| Crystal | Space group | System | Method | Remark | Result |
|---|---|---|---|---|---|
| dibarium trisilicate | P2_1, #4 | electrons | r²SCAN with spin–orbit coupling | - | Seebeck coefficient at 300 K and a carrier concentration of 1e+18 cm⁻³ -397 uV/K; Seebeck coefficient at 300 K and a carrier concentration of 1e+19 cm⁻³ -207 uV/K; Seebeck coefficient at 300 K and a carrier concentration of 1e+20 cm⁻³ -69 uV/K |
| Fe3Al2Si3 | P-1 | holes | HSE06 with spin–orbit coupling | - | Seebeck coefficient at 300 K and a carrier concentration of 1e+18 cm⁻³ 490 uV/K; Seebeck coefficient at 300 K and a carrier concentration of 1e+19 cm⁻³ 296 uV/K; Seebeck coefficient at 300 K and a carrier concentration of 1e+20 cm⁻³ 133 uV/K; Seebeck coefficient at 300 K and a carrier concentration of 1e+21 cm⁻³ 33 uV/K |
| KSbP2S6 | P2_1, #4 | electrons | HSE06 with spin–orbit coupling | - | Seebeck coefficient at 300 K and a carrier concentration of 1e+18 cm⁻³ -643 uV/K; Seebeck coefficient at 300 K and a carrier concentration of 1e+19 cm⁻³ -444 uV/K; Seebeck coefficient at 300 K and a carrier concentration of 1e+20 cm⁻³ -248 uV/K; Seebeck coefficient at 300 K and a carrier concentration of 1e+21 cm⁻³ -77 uV/K |
| Ag2CuPSe4 | I-4 | holes | r²SCAN with spin–orbit coupling | The undoped crystal's own electrons and holes change the coefficient by 10 μV/K or more up to 10¹⁸ per cm³ at 600 K and up to 10¹⁹ at 900 K, and the second set's often at heavier doping and lower temperature too. Those values, of which some even have their sign reversed, hang on the gap, and on giving electrons and holes the same relaxation time. r2SCAN usually makes a gap too narrow. HSE06 gives these bands a gap of 1.22 eV | Seebeck coefficient at 300 K and a carrier concentration of 1e+18 cm⁻³ 617 uV/K; Seebeck coefficient at 300 K and a carrier concentration of 1e+19 cm⁻³ 422 uV/K; Seebeck coefficient at 300 K and a carrier concentration of 1e+20 cm⁻³ 246 uV/K; Seebeck coefficient at 300 K and a carrier concentration of 1e+21 cm⁻³ 114 uV/K |
| Cs2PdF6 | Fm-3m | holes | r²SCAN with spin–orbit coupling | The holes are so heavy that they may hop rather than move in bands, which the calculation assumes | Seebeck coefficient at 300 K and a carrier concentration of 1e+18 cm⁻³ 796 uV/K; Seebeck coefficient at 300 K and a carrier concentration of 1e+19 cm⁻³ 598 uV/K; Seebeck coefficient at 300 K and a carrier concentration of 1e+20 cm⁻³ 400 uV/K; Seebeck coefficient at 300 K and a carrier concentration of 1e+21 cm⁻³ 201 uV/K |
| hexagonal yttrium indate | P6_3cm, #185 | electrons | r²SCAN with spin–orbit coupling | - | Seebeck coefficient at 300 K and a carrier concentration of 1e+18 cm⁻³ -375 uV/K; Seebeck coefficient at 300 K and a carrier concentration of 1e+19 cm⁻³ -187 uV/K; Seebeck coefficient at 300 K and a carrier concentration of 1e+20 cm⁻³ -60 uV/K |
| TlAgSe | Pnma, #62 | electrons | r²SCAN with spin–orbit coupling | The undoped crystal's own electrons and holes change the coefficient by 10 μV/K or more up to 10¹⁹ per cm³ at 900 K, and the second set's often at heavier doping and lower temperature too. Those values hang on the gap, and on giving electrons and holes the same relaxation time. r2SCAN usually makes a gap too narrow. HSE06 gives these bands a gap of 0.99 eV | Seebeck coefficient at 300 K and a carrier concentration of 1e+18 cm⁻³ -435 uV/K; Seebeck coefficient at 300 K and a carrier concentration of 1e+19 cm⁻³ -248 uV/K; Seebeck coefficient at 300 K and a carrier concentration of 1e+20 cm⁻³ -101 uV/K; Seebeck coefficient at 300 K and a carrier concentration of 1e+21 cm⁻³ -45 uV/K |
| SnF3 | Fm-3m | holes | HSE06 with spin–orbit coupling | - | Seebeck coefficient at 300 K and a carrier concentration of 1e+18 cm⁻³ 700 uV/K; Seebeck coefficient at 300 K and a carrier concentration of 1e+19 cm⁻³ 502 uV/K; Seebeck coefficient at 300 K and a carrier concentration of 1e+20 cm⁻³ 303 uV/K; Seebeck coefficient at 300 K and a carrier concentration of 1e+21 cm⁻³ 104 uV/K |